DFT results

Task: estimate the LDA result for a Cr_{Mo} center (site 2 of 2) in TiMoC (space group R3m, #160) (1 in 8).
Answer: average DOS within approximately ±0.4 eV of the Fermi level 0.778 states/eV per atom

Task: estimate the GGA-PBEsol result for Fe2InSi (space group P4/mmm) (spins ferromagnetic).
Answer: average DOS within approximately ±0.4 eV of the Fermi level 0.976 states/eV per atom, spin polarisation in the vicinity of the Fermi level -39.60 % and largest on-site spin moment 0.744 μB

Task: estimate the BEEF-vdW result for HfZrAl (space group Pm, #6).
Answer: average DOS within approximately ±0.4 eV of the Fermi level 0.790 states/eV per atom and mixing energy relative to Zr2Al and Hf2Al in the P-62m structure 10.02 meV atom⁻¹

Task: estimate the GGA-PBEsol result for Mg3La3AuIn2 (space group P31m, #157).
Answer: average DOS within approximately ±0.4 eV of the Fermi level 0.837 states/eV per atom

Task: estimate the r²SCAN+SOC result for Cu substituting for Ag in Y4AgIn (space group P4/mmm) (1 in 4).
Answer: average DOS within approximately ±0.4 eV of the Fermi level 1.126 states/eV per atom

Task: estimate the AM05 result for Pd2AgGa (space group P4/mmm, #123).
Answer: average DOS within approximately ±0.4 eV of the Fermi level 0.298 states/eV per atom

Q: What does LDA (VWN) give for Mn3FeB4 (space group Pm, #6)?
A: The average DOS within approximately ±0.4 eV of the Fermi level is 0.660 states/eV per atom, the spin polarisation in the vicinity of the Fermi level is -2.41 % and the largest on-site spin moment is 1.717 μB.

Task: estimate the LAK result for Sn5GeSi2C2 (space group Cm, #8).
Answer: average DOS within approximately ±0.4 eV of the Fermi level 0.059 states/eV per atom

Task: estimate the r²SCAN result for americium antimonide (space group R-3m, #166).
Answer: average DOS within approximately ±0.4 eV of the Fermi level 1.778 states/eV per atom and largest on-site spin moment 6.396 μB

Q: What does SCAN give for AgAl (space group P21/m)?
A: The average DOS within approximately ±0.4 eV of the Fermi level is 0.227 states/eV per atom.

Q: What does r²SCAN+SOC give for an Au_{Pd} center in ScPdP (space group P31m, #157) (1 in 9) (remark: doubtful: the average over energy may be far from the value at the Fermi level itself, and can even change the other way)?
A: The average DOS within approximately ±0.4 eV of the Fermi level is 0.195 states/eV per atom.

Q: What does r²SCAN+rVV10 give for TiNb2Ni2Ru (space group I4/mmm, #139)?
A: The average DOS within approximately ±0.4 eV of the Fermi level is 0.782 states/eV per atom.